First-principles data

Compound & Space group & System & Theory & Remark & Result \\
\hline
CuAlN & I-42d & - & DFT (r2SCAN) & - & cell volume per atom 11.6 Å³/atom \\
La11Ir4In9 & Cmmm, #65 & - & DFT (r2SCAN) & - & DOS at EF 0.67 per eV per atom \\
RbInSeS & P2/m, #10 & - & GW (G0W0@r²SCAN) & - & calculated bandgap energy 2.49 eV \\
Ti5Se4 & I4/m, #87 & - & DFT (PBEsol) & - & bulk modulus B 94 GPa \\
Tl2Cu2SnS4 & Ibam & - & DFT (r2SCAN) & without LO-TO splitting & maximum zone-center phonon frequency (no LO-TO splitting) 345 cm^-1 \\
Mn2Rh3Sn & Cmmm, #65 & - & DFT (r2SCAN) & - & partial DOS of Mn 3d states at EF per eV and Mn atom 0.16; partial DOS of Rh 4d states at EF per eV and Rh atom 0.17; partial DOS of Sn 5s states at EF per eV and Sn atom 0.015; partial DOS of Sn 5p states at EF per eV and Sn atom 0.11 \\
MoSi2(001) [I4/mmm]/CuI(11-20) [P63mc] junction & - & - & r²SCAN+rVV10 & - & closest atomic contact across the interface 2.27 Å; interface dipole (ID) -0.28 eV \\
AgMnVCl6 & P-31c, #163 & - & r²SCAN+U & - & formation energy relative to the convex hull 7 meV/atom; density 3.43 g/cc \\
Sn2GeSe3 & P3m1, #156 & - & r²SCAN shifted to the HSE06 gap + SOC & - & long-wavelength index of refraction 6.08; optical permittivity ε_opt 37.0; refractive index at a wavelength of 589 nm 5.35; Δn(λ → ∞) 0.031; double refraction for 589 nm light 0.273; direct absorption edge (α = 1 μm⁻¹) 0.24 eV \\
SrSbO2Cl & Cmcm, #63 & - & DFT (r2SCAN) & - & 3p-projected electron count per Cl site in the occupied bands 5.7; mean energy of the filled chlorine 3p states measured from the valence band edge -2.76 eV \\
ordered AgAlTe0.5Se1.5(001) surface & C2, #5 & terminated by Se over Al, from the bulk band edges & r²SCAN+rVV10 & - & surface ionization potential (IP) 5.93 eV \\
ScHf6N8(111) surface & Fm-3m, #225 & terminated by a half layer of Hf over 4 N & DFT (r2SCAN) & - & outward shift δz of outer Hf atoms with respect to mid-slab -0.22 Å \\